CsLiWO₄ (I4̄) by DFT (r2SCAN) → volume of the unit cell 289.3 Å³, number of formula units Z 2
LaYInZn (F4̄3m) by PET-OMat-S (machine-learned potential) → unit cell volume 435.3 Å³, number of formula units Z 4, volume per atom 27.20 Å³
AsCl₅ (Pmmn) by r²SCAN+rVV10 → cell volume (Z = 2) 328.4 Å³
Ta6Mo (C2/m) by DFT (r2SCAN) → conventional cell volume (14 atoms) 247.2 Å³, volume per atom 17.66 Å³